orthorhombic MoFe2B4 in Immm, #71 by r2SCAN meta-GGA (remark: without LO-TO splitting) -> highest Γ-point phonon frequency 825 cm⁻¹
tetragonal W2RuCo in P4/mmm, #123 by PET-OMat-S (machine-learned potential) (remark: without LO-TO splitting) -> highest Γ-point phonon frequency 231 cm⁻¹
SrCu3Al2 in P6/mmm by SevenNet-0 (machine-learned potential) (remark: without LO-TO splitting) -> highest Γ-point phonon frequency 324 cm⁻¹
rhombohedral ScSnSbTe4 in R3m, #160, under uniaxial strain of +2% in the [0001] direction, other dimensions fixed by r2SCAN+rVV10 (remark: without LO-TO splitting) -> highest Γ-point phonon frequency 231 cm⁻¹